First-principles data

[r2SCAN+rVV10] BaPd2Bi2 in P21/m: formation enthalpy = -0.71 eV/atom
[r2SCAN+rVV10] Ta3SBr6Cl in P3m1: formation enthalpy = -1.15 eV/atom
[r2SCAN+rVV10] C24H24F6PS16 in P-1: C 2p PDOS at E_F (states/eV/C atom) = 0.057, H 1s PDOS at E_F (states/eV/H atom) = 0.00, P 3p PDOS at E_F (states/eV/P atom) = 0.00, S 3p PDOS at E_F (states/eV/S atom) = 0.15, F 2p PDOS at E_F (states/eV/F atom) = 0.00
[DFT-r2SCAN] Li2Ba3TaO6 in P-3m1: reflectance (λ = 450 nm) = 11 %, reflectance (λ = 550 nm) = 10 %, reflectance (λ = 633 nm) = 9 %, reflectance (λ = 650 nm) = 9 %
[LDA+U] SrNb2O5 in Cmmm: theoretical bandgap energy = 0.00 eV
[DFT-r2SCAN] Y6SeS5 in C2/m: unscreened plasma frequency = 4.51 eV, RMS Fermi velocity = 6.62 ×10⁵ m/s, ρλ = 17.2 ×10⁻¹⁶ Ω m², minimum plasma frequency = 3.50 eV, largest principal plasma frequency = 5.02 eV, resistivity scaling figure of merit ρλ for the best axis = 14.3 ×10⁻¹⁶ Ω m²
[DFT-r2SCAN] MnCr2Se4 in C2/m, at 300 K: κ-weighted median phonon group velocity for transport along the least conductive direction = 1.4 km/s, median τ of heat-carrying phonons along the direction of lowest κ = 10 ps
[r2SCAN+rVV10] NiZrTe2 in Cmce: product of resistivity and electron mean free path along the least favourable axis = 147 ×10⁻¹⁶ Ω m²
[r2SCAN+rVV10] γ-CsPbI3 in Pnma: splitting of the top two valence bands = 0.33 eV
[DFT-r2SCAN] Ta3Nb4Pd in Pmmm: color coordinate L* = 82, a* = -1, b* = 6, chroma (C*_ab) = 7
[r2SCAN+U] Ca2W3O8 in Cm: total magnetic moment per atom = 0.00 Bohr magnetons per atom
[DFT-r2SCAN] Pd2Cu8AgAu13(1 1 3) surface in Cmm2: surface energy per unit area = 1.14 J/m^2
[DFT-r2SCAN] Ca5RhAu4 in P4/mmm: average Ca Bader charge = 1.36 e, average Rh Bader charge = -1.46 e, average Au Bader charge = -1.34 e
[r2SCAN+U+rVV10] NiO2 in P63mc, at 300 K: phonon frequency below which 50% of the heat is carried = 165 1/cm, phonon frequency below which 90% of the heat is carried = 318 1/cm
[r2SCAN0] chalcopyrite CuGaSe2 in I-42d: bulk modulus K = 71 GPa; vs experiment: bulk modulus = 71 GPa (chalcopyrite)
[DFT-r2SCAN] ScNiPtGa in P-6m2: electronic DOS at the Fermi energy = 0.67 per eV per atom
[PBEsol+DMFT] Co3Pd in P4/mmm: long-time d-shell moment in the paramagnet (maximum over sites) = 1.312 Bohr magnetons, maximum short-time (τ = 0) d-shell moment = 1.787 Bohr magnetons
[DFT-r2SCAN] Zn7GaAl4 in P-3m1: unscreened plasma frequency = 9.53 eV, RMS Fermi velocity = 13.7 ×10⁵ m/s, ρλ = 7.87 ×10⁻¹⁶ Ω m², minimum plasma frequency = 9.16 eV, largest principal plasma frequency = 9.70 eV, resistivity scaling figure of merit ρλ for the best axis = 7.47 ×10⁻¹⁶ Ω m²
[an estimate of Ce³⁺'s light (r2SCAN+U ΔSCF and a learned potential's force constants, scaled to measurement)] LiBaGa2AlN4 in I4/m: estimated Ce³⁺ 5d–4f photoluminescence (PL) energy = 1.85 eV
[DFT-r2SCAN] Cd2Sn2P3As in C2: Debye characteristic temperature from elastic data = 275.4 K
[DFT-r2SCAN] Cd3ZnSeTe3 in Pmm2: theoretical widest gap in the density of states around E_F = 1.112 eV, theoretical gap between the highest occupied and lowest unoccupied levels = 1.112 eV
[HSE06 with spin–orbit coupling] GaAs0.5625P0.4375/AlAs0.4375P0.5625 on GaAs(001): CBO (AlAs0.4375P0.5625 − GaAs0.5625P0.4375) = -0.411 eV, VBO (GaAs0.5625P0.4375 − AlAs0.4375P0.5625) = 0.641 eV, theoretical band gap E_g of GaAs0.5625P0.4375 = 1.672 eV, theoretical band gap E_g of AlAs0.4375P0.5625 = 1.902 eV
[r2SCAN+rVV10 with HSE06 band edges] C13H11ClCuN3 in Cmc21, sulfur at the chlorine position (S_Cl), in equilibrium with the phases into which the crystal would decompose (remark: further charges may be stable): defect formation energy at mid-gap = -0.02 eV
[DFT-HSE06] GaTi2Te4 in C2/m: max. abs. magnetic moment per Ti atom (within atomic spheres) = 0.80 Bohr magnetons
[DFT-HSE06] cassiterite (SnO2), hydrogen–vacancy defect pair (H_i–v_Sn) (remark: v_Sn–H_i(+1) can rearrange into a lower defect; the host may rearrange around v_Sn–H_i(+1); v_Sn–H_i can rearrange into a lower defect; v_Sn(0) can rearrange into a lower defect; the host may rearrange around v_Sn(0); v_Sn can rearrange into a lower defect): binding energy ((v_Sn-H_i)^+ formed from v_Sn^0 + H_i^+, > 0 is attractive) = 1.76 eV
[r2SCAN+rVV10] SmAuSb2 in P4/nmm: modulus of rigidity (G) = 33.0 GPa, modulus of elasticity in tension = 87.1 GPa, Poisson's ratio = 0.32, crystallographic density D_x = 10 g cm⁻³, inverse volume compressibility = 79.7 GPa, universal elastic anisotropy index = 0.33
[HSE06 with spin–orbit coupling] Ba2Sn3O8 in C2/m, free holes: S at carrier concentration 1e+18 cm⁻³ and T = 300 K = 652 μV K⁻¹, S at carrier concentration 1e+19 cm⁻³ and T = 300 K = 454 μV K⁻¹, S at carrier concentration 1e+20 cm⁻³ and T = 300 K = 258 μV K⁻¹, S at carrier concentration 1e+21 cm⁻³ and T = 300 K = 75 μV K⁻¹
[AM05] Pt3IrSi2 in P-4m2: formation enthalpy = -0.77 eV/atom
[DFT-r2SCAN] K2Ca(SO4)2·H2O in P21/m: Fröhlich polaron constant α of conduction electrons = 3.70, electron polaron binding energy E_p = 180 meV, conduction-band polaron mass = 1.3 m0, hole–LO-phonon Fröhlich coupling α_h = 19.6, mean longitudinal optical phonon energy = 46 meV
[DFT-r2SCAN] Mg8Ir2Au in C2/m: interband ε_2 at 3 eV = 12, interband ε_2 at 5 eV = 4.1
[DFT-r2SCAN] AgCuZnSnTe4 in I-4: formation enthalpy = -0.27 eV/atom
[DFT-r2SCAN] Li2PbO3 in C2/c: electron DOS mass m_de = 0.41 m0, N_C (300 K) = 6.5e+18 per cm³, energy separation between the two lowest conduction bands = 1.03 eV, hole mass = 2.9 m0, hole DOS mass m_dh = 14 m0, N_v at room temperature = 1.3e+21 per cm³